At the GAM level, Ba4Ge2SeS7 [P1, no. 1] shows a calculated band gap of 2.54 eV. At the r2SCAN+U level, MnFe3Cr2(PO4)6 [P1, no. 1] shows an elastic constant (C11) of 213 GPa, an elastic constant (C12) of 127 GPa, an elastic constant (C13) of 121 GPa, an elastic constant (C22) of 233 GPa, an elastic constant (C23) of 119 GPa and an elastic constant (C33) of 245 GPa. According to r2SCAN+rVV10, I-42m Cu2CdSnTe4(001) on Fm-3m LaP(100) has a work of separation of 0.90 J/m², a shortest distance across of 2.24 Å and an interface dipole of 0.66 eV. According to r2SCAN, CoRu3Si4 [Im-3m] has a formation energy of -0.51 eV per atom.